First-principles data

crystal, space group, theory, result
RuPSe, P21/c, r2SCAN, "rms displacement at 298 K (Se, a) 0.057 Å; rms displacement at 298 K (Se, b) 0.055 Å; rms displacement at 298 K (Se, c) 0.055 Å"
LaCrIrO6, P-31c, r2SCAN+U, "rms displacement at 298 K (La, c) 0.070 Å; rms displacement at 298 K (La, perpendicular to c) 0.094 Å; rms displacement at 298 K (Cr, c) 0.078 Å; rms displacement at 298 K (Cr, perpendicular to c) 0.067 Å; rms displacement at 298 K (Ir, c) 0.072 Å; rms displacement at 298 K (Ir, perpendicular to c) 0.061 Å"
monoclinic nickel diphosphide, C2/c, r2SCAN, "rms displacement at 298 K (Ni, a) 0.086 Å; rms displacement at 298 K (Ni, b) 0.059 Å; rms displacement at 298 K (Ni, c) 0.058 Å; rms displacement at 298 K (P, a) 0.079 Å; rms displacement at 298 K (P, b) 0.061 Å; rms displacement at 298 K (P, c) 0.060 Å"
AlWO4, C2/m, r2SCAN+U, "rms displacement at 298 K (Al, a) 0.057 Å; rms displacement at 298 K (Al, b) 0.054 Å; rms displacement at 298 K (Al, c) 0.057 Å; rms displacement at 298 K (W, a) 0.045 Å; rms displacement at 298 K (W, b) 0.045 Å; rms displacement at 298 K (W, c) 0.045 Å"
Ba4Ta2WO12, R3m, r2SCAN, "rms displacement at 298 K (Ba, c) 0.084 Å; rms displacement at 298 K (Ba, perpendicular to c) 0.081 Å; rms displacement at 298 K (Ta, c) 0.057 Å; rms displacement at 298 K (Ta, perpendicular to c) 0.059 Å; rms displacement at 298 K (W, c) 0.057 Å; rms displacement at 298 K (W, perpendicular to c) 0.065 Å"
zinc gallium telluride (ZnGa2Te4), I-42m, r2SCAN+rVV10, "rms displacement at 298 K (Zn, c) 0.121 Å; rms displacement at 298 K (Zn, perpendicular to c) 0.127 Å; rms displacement at 298 K (Ga, c) 0.114 Å; rms displacement at 298 K (Ga, perpendicular to c) 0.109 Å; rms displacement at 298 K (Te, c) 0.105 Å; rms displacement at 298 K (Te, perpendicular to c) 0.109 Å"
MgCo3MnO8, C2, r2SCAN+U, "rms displacement at 298 K (Mg, a) 0.109 Å; rms displacement at 298 K (Mg, b) 0.086 Å; rms displacement at 298 K (Mg, c) 0.086 Å; rms displacement at 298 K (Co, a) 0.051 Å; rms displacement at 298 K (Co, b) 0.050 Å; rms displacement at 298 K (Co, c) 0.063 Å"
AgGaGeSe4, I-4, r2SCAN+rVV10, "rms displacement at 298 K (Ag, c) 0.150 Å; rms displacement at 298 K (Ag, perpendicular to c) 0.150 Å; rms displacement at 298 K (Ga, c) 0.106 Å; rms displacement at 298 K (Ga, perpendicular to c) 0.118 Å; rms displacement at 298 K (Ge, c) 0.100 Å; rms displacement at 298 K (Ge, perpendicular to c) 0.101 Å"
NiTi3S6, R-3, r2SCAN, "rms displacement at 298 K (Ni, c) 0.089 Å; rms displacement at 298 K (Ni, perpendicular to c) 0.098 Å; rms displacement at 298 K (Ti, c) 0.085 Å; rms displacement at 298 K (Ti, perpendicular to c) 0.086 Å; rms displacement at 298 K (S, c) 0.078 Å; rms displacement at 298 K (S, perpendicular to c) 0.077 Å"
BaSrTeSe, R3m, r2SCAN+rVV10, "rms displacement at 298 K (Ba, c) 0.107 Å; rms displacement at 298 K (Ba, perpendicular to c) 0.105 Å; rms displacement at 298 K (Sr, c) 0.105 Å; rms displacement at 298 K (Sr, perpendicular to c) 0.108 Å; rms displacement at 298 K (Te, c) 0.104 Å; rms displacement at 298 K (Te, perpendicular to c) 0.106 Å"
Tb2Co(SO4)2(TeO3)2, P-1, r2SCAN+U, "rms displacement at 298 K (Tb, a) 0.083 Å; rms displacement at 298 K (Tb, b) 0.078 Å; rms displacement at 298 K (Tb, c) 0.080 Å; rms displacement at 298 K (Co, a) 0.083 Å; rms displacement at 298 K (Co, b) 0.088 Å; rms displacement at 298 K (Co, c) 0.080 Å"
Sr2Bi2O2Te3, C2/m, r2SCAN+rVV10, "rms displacement at 298 K (O, a) 0.113 Å; rms displacement at 298 K (O, b) 0.107 Å; rms displacement at 298 K (O, c) 0.100 Å; rms displacement at 298 K (Te, a) 0.115 Å; rms displacement at 298 K (Te, b) 0.111 Å; rms displacement at 298 K (Te, c) 0.133 Å"
CuGe2P3, Cc, r2SCAN, "rms displacement at 298 K (P, a) 0.079 Å; rms displacement at 298 K (P, b) 0.080 Å; rms displacement at 298 K (P, c) 0.081 Å"
TaMn2B4, Immm, r2SCAN, "rms displacement at 298 K (Ta, a) 0.039 Å; rms displacement at 298 K (Ta, b) 0.040 Å; rms displacement at 298 K (Ta, c) 0.043 Å; rms displacement at 298 K (Mn, a) 0.055 Å; rms displacement at 298 K (Mn, b) 0.054 Å; rms displacement at 298 K (Mn, c) 0.047 Å"
Y2Cu2O5, Pna21, r2SCAN, "rms displacement at 298 K (Y, a) 0.074 Å; rms displacement at 298 K (Y, b) 0.066 Å; rms displacement at 298 K (Y, c) 0.075 Å; rms displacement at 298 K (Cu, a) 0.070 Å; rms displacement at 298 K (Cu, b) 0.095 Å; rms displacement at 298 K (Cu, c) 0.072 Å"
NaGeO(AsO4), C2/c, r2SCAN, "rms displacement at 298 K (As, a) 0.061 Å; rms displacement at 298 K (As, b) 0.058 Å; rms displacement at 298 K (As, c) 0.061 Å; rms displacement at 298 K (O, a) 0.081 Å; rms displacement at 298 K (O, b) 0.081 Å; rms displacement at 298 K (O, c) 0.082 Å"